First-principles data

| Formula | Space group | System | Functional | Remark | Result |
|---|---|---|---|---|---|
| ordered Hf0.5Zr0.5O2 | P-1 | H_i | r²SCAN with HSE06 band edges | - | transition level (+/−) above Ev 3.89 eV; transition level (+/−) below Ec 1.49 eV |
| S1 Se2 | C2 | P_S | DD-RSH-CAM | - | acceptor level (0/−) above Ev 1.19 eV; acceptor level (0/−) below Ec 1.07 eV |
| Bi1 Dy1 Ni1 | F-43m | Te_Bi | r²SCAN with HSE06 band edges | 4f levels left out | donor level (+/0) above Ev 0.29 eV; donor level (+/0) below Ec 0.02 eV |
| alpha-Al2O3 | R-3c | Zn on Al's site next to Zn on Al's site | HSE | - | double donor level (2+/+) above Ev 0.23 eV; double donor level (2+/+) below Ec 7.87 eV; donor level (+/0) above Ev 0.54 eV; donor level (+/0) below Ec 7.56 eV; acceptor level (0/−) above Ev 1.01 eV; acceptor level (0/−) below Ec 7.09 eV |
| gamma-Sr2GeSe4 | - | N_Se, Wyckoff 4b, (x, y, z) = (0.25, 0.08, 0.81) | r²SCAN+rVV10 with HSE06 band edges | - | double donor level (2+/+) above Ev 0.15 eV; double donor level (2+/+) below Ec 2.55 eV; donor level (+/0) above Ev 0.32 eV; donor level (+/0) below Ec 2.38 eV; acceptor level (0/−) above Ev 0.84 eV; acceptor level (0/−) below Ec 1.86 eV |
| B4 O11 Sc2 Sr2 | P-1 | Va_B, 2i site at (0.15, 0.84, 0.9) | r²SCAN with HSE06 band edges | - | double donor level (2+/+) above Ev 0.45 eV; double donor level (2+/+) below Ec 6.02 eV; donor level (+/0) above Ev 1.35 eV; donor level (+/0) below Ec 5.11 eV; acceptor level (0/−) above Ev 2.07 eV; acceptor level (0/−) below Ec 4.40 eV |
| baddeleyite-type hafnium oxide | - | H_i–W_Hf | HSE | - | triple donor level (3+/2+) above Ev 2.61 eV; triple donor level (3+/2+) below Ec 3.08 eV; double donor level (2+/+) above Ev 3.25 eV; double donor level (2+/+) below Ec 2.43 eV; donor level (+/0) above Ev 3.44 eV; donor level (+/0) below Ec 2.24 eV |
| β-Si3N4 | P63/m | C on Si's site next to Ti on Si's site | HSE | some electrons of C_Si–Ti_Si(-4) may be the host's own; C_Si–Ti_Si(-4) may not be converged | transition level (3−/4−) above Ev 5.52 eV; transition level (3−/4−) below Ec 0.25 eV |
| F1 O3 Sc1 Te1 | Pnna | Sc-site vanadium | HSE | - | donor level (+/0) above Ev 1.29 eV; donor level (+/0) below Ec 3.31 eV; acceptor level (0/−) above Ev 3.31 eV; acceptor level (0/−) below Ec 1.29 eV |
| Ag2Al2TeS3 | C2 | Al vacancy | HSE | further charges may be stable | triple donor level (3+/2+) above Ev 0.19 eV; triple donor level (3+/2+) below Ec 2.41 eV; double donor level (2+/+) above Ev 0.23 eV; double donor level (2+/+) below Ec 2.37 eV |
| La3CuSnSe7 | P63 | Zr on La's site | r²SCAN+rVV10 with HSE06 band edges | - | donor level (+/0) above Ev 1.65 eV; donor level (+/0) below Ec 0.53 eV; acceptor level (0/−) above Ev 1.73 eV; acceptor level (0/−) below Ec 0.45 eV |
| zinc-blende cadmium telluride | F-43m | As_Te–As_Te | r²SCAN | a lower state of As_Te–As_Te(+1) may be missing | double donor level (2+/+) above Ev -0.16 eV |
| anti-CdCl2-type Cs2O | R-3m | interstitial O | r²SCAN+rVV10 with HSE06 band edges | further charges may be stable | acceptor level (0/−) above Ev 1.67 eV; acceptor level (0/−) below Ec 0.60 eV; double acceptor level (−/2−) above Ev 1.75 eV; double acceptor level (−/2−) below Ec 0.52 eV |
| monoclinic As2Se3 | P21/c | interstitial Ru | HSE | - | double donor level (2+/+) above Ev 0.97 eV; double donor level (2+/+) below Ec 1.10 eV; double acceptor level (−/2−) above Ev 1.38 eV; double acceptor level (−/2−) below Ec 0.69 eV |
| CdSiAsP | I212121 | Nb on Si's site | r²SCAN with HSE06 band edges | - | donor level (+/0) above Ev 0.72 eV; donor level (+/0) below Ec 1.13 eV; acceptor level (0/−) above Ev 1.48 eV; acceptor level (0/−) below Ec 0.37 eV |
| As1 Ge2 P3 Zn2 | C2 | Al_Ge | HSE | - | acceptor level (0/−) above Ev 0.02 eV; acceptor level (0/−) below Ec 1.77 eV |
| alpha-magnesium silver antimonide | - | Al_Mg | DD-RSH-CAM | further charges may be stable | donor level (+/0) above Ev 0.15 eV; donor level (+/0) below Ec 0.00 eV |
| wurtzite zinc sulfide | - | Va_Zn | HSE | further charges may be stable | transition level (2+/0) above Ev 0.62 eV; transition level (2+/0) below Ec 2.81 eV; acceptor level (0/−) above Ev 0.88 eV; acceptor level (0/−) below Ec 2.56 eV; double acceptor level (−/2−) above Ev 1.03 eV; double acceptor level (−/2−) below Ec 2.40 eV |
| calcium pyroantimonate (Ca2Sb2O7) | Imma | Sb_i | HSE | further charges may be stable | donor level (+/0) above Ev 3.76 eV; donor level (+/0) below Ec 0.02 eV |
| copper(I) sulfide (Cu2S) | P4_32_12 | Cr_Cu | r²SCAN with HSE06 band edges | - | donor level (+/0) above Ev 0.96 eV; donor level (+/0) below Ec 0.78 eV |
| BaLa2ZnO5 | I4/mcm | La vacancy | r²SCAN with HSE06 band edges | further charges may be stable | donor level (+/0) above Ev 0.64 eV; donor level (+/0) below Ec 4.01 eV; triple acceptor level (2−/3−) above Ev 1.13 eV; triple acceptor level (2−/3−) below Ec 3.52 eV |
| rubidium dihydrogen phosphite (RbH2PO3) | P2_1/c | Ca_Rb, reduced coordinates (0.05, 0.02, 0.23), position 4e | HSE | - | transition level (+/−) above Ev 6.03 eV; transition level (+/−) below Ec 2.07 eV |
| P2 S6 Te1 | R3 | F_S, Wyckoff 9b, (x, y, z) = (0, 0.68, 0.14) | r²SCAN+rVV10 with HSE06 band edges | - | donor level (+/0) above Ev 0.96 eV; donor level (+/0) below Ec 1.03 eV; acceptor level (0/−) above Ev 1.34 eV; acceptor level (0/−) below Ec 0.65 eV |
| Zr2Pt2GaSb | I-42d | Ga vacancy | r²SCAN with HSE06 band edges | further charges may be stable | triple acceptor level (2−/3−) above Ev 1.08 eV; triple acceptor level (2−/3−) below Ec 0.32 eV |
| O8 Sr6 Ti1 | Fm-3m | Va_O, reduced coordinates (0.2, 0, 0), position 24e | DD-RSH-CAM | further charges may be stable | double donor level (2+/+) above Ev 3.89 eV; double donor level (2+/+) below Ec 2.35 eV; donor level (+/0) above Ev 5.09 eV; donor level (+/0) below Ec 1.15 eV |
| ordered Sr0.5Ca0.5P | P-62m | H_i | r²SCAN+rVV10 with HSE06 band edges | - | transition level (+/−) above Ev 0.18 eV; transition level (+/−) below Ec 0.95 eV |
| CdZn7Se8 | F-43m | interstitial Zn | r²SCAN with HSE06 band edges | further charges may be stable | transition level (2+/0) above Ev 2.11 eV; transition level (2+/0) below Ec 0.10 eV |
| Hf2 Pt4 Sb4 Zr1 | I-42m | Va_Hf | r²SCAN with HSE06 band edges | - | transition level (3−/4−) above Ev 0.70 eV; transition level (3−/4−) below Ec 0.76 eV |
| bismuth silicon oxide (Bi12SiO20) | I23 | Va_Bi | r²SCAN with HSE06 band edges | - | double donor level (2+/+) above Ev 0.57 eV; double donor level (2+/+) below Ec 3.04 eV; transition level (+/3−) above Ev 1.14 eV; transition level (+/3−) below Ec 2.47 eV |
| B2 Bi1 Lu1 O6 | R-3 | Sn_Bi | HSE | - | transition level (+/−) above Ev 2.80 eV; transition level (+/−) below Ec 2.45 eV |
| Ca5Sn2As6 | Pbam | Sb on Sn's site | DD-RSH-CAM | - | donor level (+/0) above Ev 0.66 eV; donor level (+/0) below Ec 0.17 eV |
| Nb3 O6 Ti1 | R-3 | Cl_O, 18f site, fractional coordinates 0.08, 0.24, 0.17 | r²SCAN with HSE06 band edges | - | donor level (+/0) above Ev 1.26 eV |